First-principles data

Compound & Symmetry & Case & Theory & Result \\
\hline
AlC$_2$Ta$_3$ & P6$_3$/mmc & C 1s core level, reference: graphite, in space group 194 & DFT (r2SCAN) & binding energy below the Fermi energy 283.05 eV; core-level binding energy shift -1.35 eV; ΔBE (initial-state contribution) -0.24 eV; final-state relaxation component of ΔBE -1.10 eV \\
Cu$_2$Sb$_2$Sr & P4/nmm & Cu 2p core level, reference: copper, in space group 225 & DFT (r2SCAN) & binding energy below the Fermi energy 933.07 eV; core-level binding energy shift 0.37 eV; ΔBE (initial-state contribution) 0.05 eV; final-state relaxation component of ΔBE 0.32 eV \\
Ti2ZnN & R-3m & Zn 2p core level, reference: zinc, in space group 194 & DFT (r2SCAN) & binding energy below the Fermi energy 1021.08 eV; core-level binding energy shift -0.72 eV; ΔBE (initial-state contribution) -0.59 eV; final-state relaxation component of ΔBE -0.13 eV \\
delta-Al$_3$Pd$_2$ & P-3m1 & Pd 3d core level, reference: palladium, in space group 225 & DFT (r2SCAN) & binding energy below the Fermi energy 337.45 eV; core-level binding energy shift 2.37 eV; ΔBE (initial-state contribution) 1.57 eV; final-state relaxation component of ΔBE 0.79 eV \\
NiPdSi$_2$ & P2$_1$/m & Ni 2p3/2 core level & hybrid DFT (HSE06) & binding energy below the Fermi energy 851.40 eV \\
Al$_7$Ca$_6$O$_{16}$ & I-43d & Al 2p3/2 core level & hybrid DFT (HSE06) & binding energy below the Fermi energy 75.04 eV \\
rhombohedral B$_{13}$C$_2$ & - & B 1s core level & hybrid DFT (HSE06) & binding energy below the Fermi energy 185.93 eV \\